DFT results

r2SCAN gives CaAg(CO3)2 [C2/c] an electron effective mass m_n* (density of states) of 9.2 m_e, a conduction band effective density of states N_c at 300 K of 7e+20 cm^-3, an energy separation to the next conduction band of the same spin of 0.00 eV, an effective mass of holes of 2.3 m_e, a DOS effective mass m*_DOS (holes) of 2.2 m_e and a N_V (300 K) of 8.4e+19 cm^-3.
r2SCAN gives Rb4 S13 Tc6 [C2/c, No. 15] an electron effective mass m_n* (density of states) of 22 m_e, a conduction band effective density of states N_c at 300 K of 2.5e+21 cm^-3, an energy separation between the two lowest conduction bands of 0.00 eV, an effective mass of holes of 2.4 m_e, a DOS effective mass m*_DOS (holes) of 2.9 m_e and a N_V (300 K) of 1.3e+20 cm^-3.
r2SCAN+rVV10 gives F6 H6 Hf1 O2 [P-3m1, No. 164] an electron effective mass m_n* (density of states) of 0.63 m_e, a conduction band effective density of states N_c at 300 K of 1.3e+19 cm^-3, an energy separation between the two lowest conduction bands of 0.64 eV, an effective mass of holes of 19 m_e, a DOS effective mass m*_DOS (holes) of 32 m_e and a N_V (300 K) of 4.6e+21 cm^-3.
r2SCAN+rVV10 gives C2H8Cl2CoN4S2 [Cc] an electron effective mass m_n* (density of states) of 5.2 m_e, a conduction band effective density of states N_c at 300 K of 2.9e+20 cm^-3, an energy separation to the next conduction band of the same spin of 0.00 eV, a ΔE from CBM to opposite-spin CBM of 1.82 eV, an effective mass of holes of 5.9 m_e and a DOS effective mass m*_DOS (holes) of 3.7 m_e.
r2SCAN gives K3PO4·7H2O [P21] an electron effective mass m_n* (density of states) of 0.52 m_e, a conduction band effective density of states N_c at 300 K of 9.5e+18 cm^-3, an energy separation between the two lowest conduction bands of 1.69 eV, an effective mass of holes of 32 m_e, a DOS effective mass m*_DOS (holes) of 16 m_e and a N_V (300 K) of 1.7e+21 cm^-3.
r2SCAN+rVV10 predicts that C16H19BrFeO3 [P21, No. 4] has an electron effective mass m_n* (density of states) of 17 m_e, a conduction band effective density of states N_c at 300 K of 1.8e+21 cm^-3, an energy separation between the two lowest conduction bands of 0.00 eV, a DOS effective mass m*_DOS (holes) of 25 m_e, a N_V (300 K) of 3.1e+21 cm^-3 and an E(VB) − E(VB−1) of 0.00 eV.
r2SCAN+rVV10 predicts that C10H10O4S2 [P-1] has an electron effective mass m_n* (density of states) of 2.5 m_e, a conduction band effective density of states N_c at 300 K of 1e+20 cm^-3, an energy separation between the two lowest conduction bands of 0.29 eV, an effective mass of holes of 1.7 m_e, a DOS effective mass m*_DOS (holes) of 2.3 m_e and a N_V (300 K) of 9e+19 cm^-3.
r2SCAN+rVV10 predicts that SrEu2I6 [P-31m] has an electron effective mass m_n* (density of states) of 0.97 m_e, a conduction band effective density of states N_c at 300 K of 2.4e+19 cm^-3, an energy separation to the next conduction band of the same spin of 0.28 eV, a ΔE from CBM to opposite-spin CBM of 0.41 eV, a DOS effective mass m*_DOS (holes) of 27 m_e and a N_V (300 K) of 3.5e+21 cm^-3.
r2SCAN+rVV10 predicts that Ca2 Cl8 Mg1 Sn1 [P2/m, No. 10] has an electron effective mass m_n* (density of states) of 2.4 m_e, a conduction band effective density of states N_c at 300 K of 9.3e+19 cm^-3, an energy separation between the two lowest conduction bands of 0.58 eV, an effective mass of holes of 1.0 m_e, a DOS effective mass m*_DOS (holes) of 1.6 m_e and a N_V (300 K) of 4.9e+19 cm^-3.
r2SCAN+rVV10 predicts that C10H12Br4CuN2 [C2/c, No. 15] has an electron effective mass m_n* (density of states) of 11 m_e, a conduction band effective density of states N_c at 300 K of 8.5e+20 cm^-3, an energy separation to the next conduction band of the same spin of 0.00 eV, a ΔE from CBM to opposite-spin CBM of 1.75 eV, an effective mass of holes of 3.1 m_e and a DOS effective mass m*_DOS (holes) of 2.3 m_e.
r2SCAN+U gives Co1 Mo1 O6 Sr2 [P-1, No. 2] an electron effective mass m_n* (density of states) of 2.7 m_e, a conduction band effective density of states N_c at 300 K of 1.1e+20 cm^-3, an energy separation to the next conduction band of the same spin of 0.22 eV, an effective mass of holes of 4.8 m_e, a DOS effective mass m*_DOS (holes) of 7.1 m_e and a N_V (300 K) of 4.8e+20 cm^-3.
r2SCAN+rVV10 predicts that Ca5 Si2 Te2 [Cmce, No. 64] has an electron effective mass m_n* (density of states) of 2.9 m_e, a conduction band effective density of states N_c at 300 K of 1.3e+20 cm^-3, an energy separation between the two lowest conduction bands of 0.00 eV, an effective mass of holes of 3.4 m_e, a DOS effective mass m*_DOS (holes) of 10 m_e and a N_V (300 K) of 8e+20 cm^-3.